r2SCAN+U run on rhombohedral MgMnGa2O6 [R3, no. 146] finished: spontaneous polarisation = 96.5 μC/cm², switching barrier upper bound = 160 meV/atom, polar well depth upper bound = 41.7 meV/atom, ideal switching field upper bound = 81.1 MV/cm, non-polar reference's energy above the crystal = 41.7 meV/atom
r²SCAN run on monoclinic Bi14Mo5O36 [C2, no. 5] finished: spontaneous polarisation = 39.6 μC/cm², switching barrier upper bound = 68.3 meV/atom, polar well depth upper bound = 68.3 meV/atom, ideal switching field upper bound = 79.6 MV/cm, non-polar reference's energy above the crystal = 68.3 meV/atom